Calculated properties

[r²SCAN] interstitial Cu at the C49-TiSi2(021)/Si(110) interface, 0.6×10¹⁴ per cm² (remark: another sort of site lies lower; the contact is strongly strained; an idealized interface; this method failed its lab check): energy change on moving the impurity from bulk silicon to the interface = -1.93 eV, impurity segregation energy at the interface with respect to the C49-TiSi2 bulk = -1.45 eV
[r²SCAN] tellurium substituted for germanium or silicon at the interface of Si0.5Ge0.5 grown on Si(110), 0.6×10¹⁴ per cm² (remark: the alloy is an ordered stand-in): energy change on moving the impurity from bulk silicon to the interface = -0.05 eV, E(solute at interface) − E(solute in bulk Si0.5Ge0.5) = 0.02 eV
[r²SCAN] W in place of Ti at the interface of TiSi(101) on Si(001), 0.84×10¹⁴ per cm² (remark: an idealized interface; this method failed its lab check): E(solute at interface) − E(solute in bulk TiSi) = -0.12 eV, dopant-induced shift of the electron Schottky barrier = -0.04 eV
[r²SCAN] magnesium substituted for germanium or silicon at the interface of Si0.5Ge0.5 grown on Si(110), 1.19×10¹⁴ per cm² (remark: another sort of site lies lower; the alloy is an ordered stand-in): energy change on moving the impurity from bulk silicon to the interface = -0.46 eV, E(solute at interface) − E(solute in bulk Si0.5Ge0.5) = 0.03 eV, solute partitioning energy from silicon into Si0.5Ge0.5 = -0.49 eV
[HSE] Cl interstitial at the MoSi2(110)/Si(111) interface, 1.95×10¹⁴ per cm² (remark: another sort of site lies lower; a nearly equal site gives another shift; the contact is strongly strained; a lone dopant may differ; an idealized interface; the same calculation in r2SCAN failed its lab check): energy change on moving the impurity from bulk silicon to the interface = -2.50 eV, E(solute at interface) − E(solute in bulk MoSi2) = -9.37 eV, solute partitioning energy from silicon into MoSi2 = 6.88 eV
[HSE] Y-for-Ti substitution at the C49-TiSi2(021)//Si(110) interface, 1.19×10¹⁴ per cm² (remark: the contact is strongly strained; an idealized interface; the same calculation in r2SCAN failed its lab check): impurity segregation energy at the interface with respect to the C49-TiSi2 bulk = -1.81 eV
[HSE] Sc substituting for Al or Ga at the Al0.25Ga0.75As/GaAs(001) interface, 1.56×10¹⁴ per cm²: E(solute at interface) − E(solute in bulk GaAs) = -0.05 eV, E(solute at interface) − E(solute in bulk Al0.25Ga0.75As) = 0.01 eV, ΔE for solute transfer (bulk GaAs → bulk Al0.25Ga0.75As) = -0.06 eV, band offset shift (Al0.25Ga0.75As − GaAs) = 0.00 eV
[r²SCAN] Pt substituting for Ti at the C54-TiSi2(010)/Si(001) interface, 1.35×10¹⁴ per cm² (remark: another sort of site lies lower; the contact is strongly strained; an idealized interface; this method failed its lab check): E_interface − E_bulk(C54-TiSi2) of the dopant = -0.97 eV